r2SCAN predicts that monoclinic Sr4Sb2O9 [No. 14] has a unit cell volume (Z = 4) of 859.2 Å³.
r2SCAN gives rhombohedral Sc2Rh3Ga [No. 166] a cell volume (hexagonal axes, 18 atoms) of 292.1 Å³.
SevenNet-0 (machine-learned potential) predicts that ScGa2Al3N6 [C2/m] has a volume of the conventional unit cell (Z = 2) of 221.3 Å³.
PBE+D3(BJ) gives β-silicon nitride a cell volume V (Z = 2) of 147.6 Å³ and a volume per atom of 10.54 Å³.
vdW-DF2 gives rhombohedral AuYTe2 [No. 160] a cell volume (hexagonal axes) of 463.3 Å³ and a number of formula units Z of 3.
r2SCAN predicts that monoclinic RuAsSe [No. 4] has a cell volume (12 atoms) of 212.8 Å³ and a volume per atom of 17.73 Å³.
HSE06 gives tetragonal MoPt2Zn [No. 123] a unit cell volume of 58.50 Å³ and a number of atoms in the cell of 4.
PET-MAD-S 1.6 (machine-learned potential) gives hexagonal Ta4SnC2S [No. 187] a volume of the unit cell of 117.7 Å³ and a number of formula units Z of 1.
PET-MAD-S 1.6 (machine-learned potential) predicts that rhombohedral strontium disilicide [No. 166] has a unit cell volume (hexagonal axes, Z = 3) of 224.9 Å³.
r2SCAN predicts that hexagonal Sc3Pd2Ga4 [No. 174] has a volume of the conventional unit cell (9 atoms) of 156.0 Å³.
PET-OMat-S (machine-learned potential) gives trigonal BaCa2Br6 [No. 162] a conventional cell volume of 343.3 Å³ and a number of formula units Z of 1.
PBEsol gives orthorhombic InGaAl4As6 [No. 21] a conventional cell volume (24 atoms) of 568.2 Å³.
r2SCAN predicts that tetragonal NaInGeS4 [No. 82] has a cell volume (14 atoms) of 372.8 Å³.
BLYP predicts that tetragonal MgCdSe2 [No. 122] has a cell volume of 469.7 Å³ and a number of atoms in the cell of 16.
PBEsol predicts that rhombohedral Li4Au2PbSn [No. 160] has a volume of the unit cell (hexagonal axes, Z = 3) of 415.2 Å³.
CHGNet 0.3.0 (machine-learned potential) gives monoclinic VCo [No. 11] a unit cell volume of 47.77 Å³ and a number of atoms in the cell of 4.